Calculated properties

When Mg₂VCo₅B₂ in #127 is calculated with r2SCAN, the magnitude of CQ(V) is 3.72 MHz, the highest NQR transition frequency for V is 0.797 MHz, the electric field gradient Vzz at B is -0.19 ×10²¹ V/m², the asymmetry parameter η of the B EFG tensor is 0.04, the magnitude of CQ(B) is 0.189 MHz and the highest NQR transition frequency for B is 0.095 MHz.
We ran r2SCAN on Cr₅S₄ in #87 and found that its (ρλ)_max (worst transport axis) is 45.0 ×10⁻¹⁶ Ω m².
We ran r2SCAN on Ba₂CaGa₂ in #166 and found that its average Bader volume per Ba atom is 32.0 Å^3, its average Bader volume per Ca atom is 22.3 Å^3 and its average Bader volume per Ga atom is 42.3 Å^3.
We ran r2SCAN on K₂BaSb₂O₇ in #139 and found that its theoretical band gap is 0.83 eV.
When NiZn₄ in #87 is calculated with r2SCAN, the theoretical band gap is 0.00 eV.
When BaAg₂Se₂ in #15 is calculated with r²SCAN+rVV10, the electric field gradient Vzz at Ag is 12.9 ×10²¹ V/m², the asymmetry parameter η of the Ag EFG tensor is 0.73, the electric field gradient Vzz at Ba is -4.77 ×10²¹ V/m², the asymmetry parameter η of the Ba EFG tensor is 0.47, the magnitude of CQ(Ba) is 27.2 MHz and the highest NQR transition frequency for Ba is 14.1 MHz.
When VWO₄ in #2 is calculated with r²SCAN+U, the elastic stiffness C44 is 83.2 GPa, the elastic stiffness C55 is 106 GPa, the elastic stiffness C66 is 130 GPa, the elastic stiffness C14 is 5.6 GPa, the elastic stiffness C15 is -4.7 GPa and the elastic stiffness C16 is 10.4 GPa.
We ran r²SCAN+rVV10 on C₄H₁₂Cu₃N₂₀ in #2 and found that its per-atom electron population of the occupied H(1s) states is 0.6 and its mean energy of the filled hydrogen 1s states measured from the valence band edge is -5.47 eV.
We ran r2SCAN on Ca2PN3 in Cmce and found that its a-axis hole mass mh,a is 0.43 m0, its hole mass parallel to the c-axis is 1.1 m0 and its mh* along b is 9.6 m0.
When the point defect Sb_Te in Ta₆O₁₃(TeO₃)₂ in #176 is calculated with r²SCAN+rVV10 with HSE06 band edges, the (+3/+1) charge transition level above the VBM is 1.57 eV, the (+3/+1) charge transition level below the CBM is 2.76 eV, the (+1/-1) charge transition level above the VBM is 2.10 eV and the (+1/-1) charge transition level below the CBM is 2.23 eV.
When Ti₂PdSi₂ in #127 is calculated with r2SCAN, the per-atom electron population of the occupied Ti(3d) states is 3.0, the occupied Ti 3d band center relative to the Fermi level is -2.07 eV, the per-atom electron population of the occupied Pd(4d) states is 9.2, the occupied Pd 4d band center relative to the Fermi level is -4.30 eV, the per-atom electron population of the occupied Si(3p) states is 3.0 and the occupied Si 3p band center relative to the Fermi level is -4.04 eV.
When Ba₁₀CaLa in #139 is calculated with MACE-MPA-0 (machine-learned potential), the atomic volume is 57.6 Å³/atom.
Experimentally, Ca2P6O17 (phase not stated) has a refractive index of 1.513 (at 589 nm, greatest principal value). When Ca₂P₆O₁₇ in #4 is calculated with r²SCAN shifted to the HSE06 gap, the n∞ is 1.51, the electronic part of the relative permittivity (εel) is 2.28, the n at 589 nm is 1.52, the optical birefringence (λ → ∞) is 0.029, the 589 nm birefringence is 0.030 and the Vd is 80.
We ran r²SCAN with HSE06 band edges on the point defect Cl_S in Sr₃B₂S₆ in #15 (Wyckoff site 8f, x = 0.22, y = 0.31, z = 0.78) and found that its number of unpaired electrons in the +1 charge state is 0.00, its number of unpaired electrons in the 0 charge state is 1 and its number of unpaired electrons in the -1 charge state is 0.00.
When PrAl₃Br₁₂ in #152 is calculated with r²SCAN+rVV10, the formation energy per atom is -1.47 eV atom⁻¹.
When C6H8O6U in P-1 is calculated with r²SCAN+rVV10, the average Bader volume per U atom is 14.8 Å^3, the average Bader volume per H atom is 6.6 Å^3, the average Bader volume per C atom is 7.3 Å^3 and the average Bader volume per O atom is 16.5 Å^3.
When Zn₂GaO₃F in #76 is calculated with r2SCAN, the formation energy per atom is -1.99 eV atom⁻¹.
When Ba₂MgS₃ in #62 (temp. 300 K) is calculated with r²SCAN+rVV10, the force from third-order IFCs as % of that from second-order IFCs at classical thermal displacements is 19, the percent 4-phonon contribution to τ⁻¹ of heat-carrying phonons is 5 and the tunnelling contribution as a percentage of thermal conductivity is 6.
When ScMg2 in P6/mmm is calculated with r2SCAN, the (ρλ)_max (worst transport axis) is 13.8 ×10⁻¹⁶ Ω m² and the spin polarization of the current is -8 %.
We ran r²SCAN+SOC on free holes in ordered Ba₀.₈Sr₀.₂Te in #166 and found that its thermoelectric power at 300 K and a carrier density of 1e+18 cm⁻³ is 478 μV/K, its thermoelectric power at 300 K and a carrier density of 1e+19 cm⁻³ is 283 μV/K, its thermoelectric power at 300 K and a carrier density of 1e+20 cm⁻³ is 105 μV/K and its thermoelectric power at 300 K and a carrier density of 1e+21 cm⁻³ is 38 μV/K.
We ran EAM (force field) on Ag₂CuAl in #123 (at the lattice parameters of Ni₂CuAl) (remark: doubtful: it relaxed to a cell whose proportions differ from the given one's by over 8%) and found that its B0 is 232 GPa.
When RbHgScF₆ in #149 is calculated with r2SCAN, the energy above hull (E_hull) is 55 meV/atom, the cohesive energy per atom is 4.25 eV atom⁻¹, the calculated density is 4.27 g/cc and the spin-orbit-corrected formation energy per atom is -3.076 eV atom⁻¹.
When MnSb4S7 in C2/m is calculated with r²SCAN+rVV10, the formation energy per atom is -0.43 eV atom⁻¹.
When Sr₃Mg₇In₄ in #12 is calculated with r2SCAN, the Sr 4d PDOS at EF (states/eV/Sr atom) is 0.64, the In 5s PDOS at EF (states/eV/In atom) is 0.027 and the In 5p PDOS at EF (states/eV/In atom) is 0.72.
We ran r2SCAN on Ba₃ZnSn₃ in #12 and found that its formation energy per atom is -0.71 eV atom⁻¹.
We ran r²SCAN with HSE06 band edges on the point defect Sb_Sn in Ca₂TiSnSi₂O₁₀ in #2 and found that its number of unpaired electrons in the +1 charge state is 0.00, its number of unpaired electrons in the 0 charge state is 1 and its number of unpaired electrons in the -1 charge state is 0.00.
When LaPt3Si2 in C2/m is calculated with r2SCAN, the La 5d PDOS at EF (states/eV/La atom) is 0.62, the La 4f PDOS at EF (states/eV/La atom) is 0.072, the Pt 5d PDOS at EF (states/eV/Pt atom) is 0.30 and the Si 3p PDOS at EF (states/eV/Si atom) is 0.35.
We ran r²SCAN+rVV10 on Tl₃AsPo₃ in #160 and found that its Tl 6s PDOS at EF (states/eV/Tl atom) is 0.003, its Tl 6p PDOS at EF (states/eV/Tl atom) is 0.018, its As 4s PDOS at EF (states/eV/As atom) is 0.004, its As 4p PDOS at EF (states/eV/As atom) is 0.012 and its Po 6p PDOS at EF (states/eV/Po atom) is 0.063.
We ran r2SCAN on Mn₂Pd₆Ag in #12 and found that its formation energy per atom is -0.30 eV atom⁻¹.
When Cu₃VTe₃Se in #160 is calculated with r2SCAN, the max. polar LO freq. is 331 cm-1.
When the point defect F_O in BaAgP₃O₉ in #19 (crystallographic site 4a located at 0.12, 0.8, 0.89) is calculated with r²SCAN with HSE06 band edges, the (+1/-1) charge transition level above the VBM is 2.65 eV and the (+1/-1) charge transition level below the CBM is 2.48 eV.
When NaYSiS4 in P21/m is calculated with r2SCAN, the n-type DOS effective mass is 1.7 m0, the electron effective density of states (Nc) at 300 K is 5.5e+19 cm⁻³, the energy separation to the next conduction band is 0.46 eV, the hole eff. mass is 0.99 m0, the hole DOS mass mdh is 1.5 m0 and the Nv at 300 K is 4.8e+19 cm⁻³.